Computed values

Formula; Space group; Case; Method; Remark; Work function [eV]
titanium niobium silicide Ti2NbSi; P4_2/n; (310) facet; PBEsol; -; 3.82
intermetallic LaRhBi2; P4/nmm; (113) facet; r²SCAN+rVV10; -; 3.72
tantalum niobium germanide Ta2NbGe2; P4/mbm; (100) facet, 6.8 Å film; vdW-DF2; -; 4.75
intermetallic Mg5AgIn4; P4/mmm; (100) facet, terminated by In (out of AgIn4) over 2 Mg (out of 5 Mg), AgIn3 (out of AgIn4) and 5 Mg; r2SCAN; -; 3.93
intermetallic MgPdAu4; C2/m; (010) facet; r2SCAN; -; 4.94
intermetallic Ni2Ga; P6_3/mmc; (21-31) facet, no spin; r2SCAN; -; 4.72
ScNi2; Fd-3m; (311) surface, no spin; r2SCAN; -; 3.91
Magnéli phase V9O17; -; (01-1) facet, terminated by VO2 over O and V; r2SCAN; -; 5.53
intermetallic La3Au3Bi4; I-43d; (100) facet, terminated by 2 Bi over La2Au2; r²SCAN+rVV10; -; 3.87
TiW2Re; Immm; (103) surface; PBEsol; -; 3.93
Bi2SbTe; R-3m; (10-10) facet, 8.0 Å film; HSEsol; -; 4.44
Pd8Ge2Si; C2/m; (20-1) surface; r2SCAN; -; 4.77
intermetallic Ni4Zn; -; thin (110)-oriented layer, about 12 Å thick ({210} on the underlying cubic axes), with Co for the outermost Ni; r2SCAN; -; 4.25
PtAu4Ag; Cmc21; (010) surface, 14.8 Å film; PBEsol; doubtful: this method may have relaxed the cell to another structure than the given one; 5.09
iron tantalum sulfide FeTa2S6; C2/m; 2D slab, 2 layers; r2SCAN; doubtful; 5.50
LaMgAg; P-62m; (11-21) surface, ending in half a plane of Mg over half a plane of Ag and La; r2SCAN; -; 3.30